Computed values

[r²SCAN] Y6Rh2Ge (space group Immm): energy above the ground-state hull = 79 meV per atom, energy of cohesion = 5.03 eV/atom, electronic DOS g(E_F) = 0.58 per eV per atom, band-structure Sommerfeld coefficient γ_band = 12.42 mJ/(mol K²), mass density = 5.89 g/cm^3
[r²SCAN] Zr2FeIr9 (space group P4/mmm): energy above the ground-state hull = 24 meV per atom, energy of cohesion = 7.23 eV/atom, electronic DOS g(E_F) = 0.68 per eV per atom, band-structure Sommerfeld coefficient γ_band = 19.2 mJ/(mol K²), mass density = 18.23 g/cm^3, E_form (SOC) = -0.541 eV/atom
[r²SCAN] Ca2AgSn5 (space group I-42m): energy above the ground-state hull = 87 meV per atom, energy of cohesion = 3.25 eV/atom, electronic DOS g(E_F) = 0.45 per eV per atom, band-structure Sommerfeld coefficient γ_band = 8.40 mJ/(mol K²), mass density = 6.21 g/cm^3, E_form (SOC) = -0.330 eV/atom
[r²SCAN] NiPd3 (space group P4/mmm): energy above the ground-state hull = 0.0 meV per atom, energy of cohesion = 4.26 eV/atom, electronic DOS g(E_F) = 0.75 per eV per atom, band-structure Sommerfeld coefficient γ_band = 7.08 mJ/(mol K²), mass density = 11.24 g/cm^3